DFT (r2SCAN) gives RbNaTeCl$_{6}$ in P312 (-1.2% uniaxial strain along [1-100]) a mean transverse strain of 0.522 %. hybrid DFT (HSE06) predicts that magnesium metagermanate ilmenite (-1.5% uniaxial strain along [1-100]) has a mean transverse strain of 0.409 %. r²SCAN+rVV10 predicts that MoVTe$_{4}$ in P-6m2 (-4.5% uniaxial strain along [1-100]) has a mean transverse strain of 1.191 %.